* LaPO4 (I41/a), on the lattice of LaAsO4: r²SCAN lowest optical phonon at the zone centre (negative if imaginary) 88.98 cm⁻¹, mean electronic relative permittivity 3.489, long-wavelength refractive index (mean over directions) 1.868, birefringence (extraordinary less ordinary index) 0.002; vs lab value: unstrained LaPO4 (monazite, P21/c): refractive index 1.84 (at 589 nm, greatest principal value)
* YAuSTe (R-3m), on the lattice of LaAuSTe: r²SCAN+D3(BJ) lowest optical phonon at the zone centre (negative if imaginary) 18.96 cm⁻¹
* ordered ZnS0.2Se0.8 (R3m, #160), (11-20) plane strained biaxially by -1.2%: GGA-PBEsol lowest optical phonon at the zone centre (negative if imaginary) 37.26 cm⁻¹
* AgCl3 (R-3m, #166): GFN1-xTB (tight binding) lowest optical phonon at the zone centre (negative if imaginary) 102.6 cm⁻¹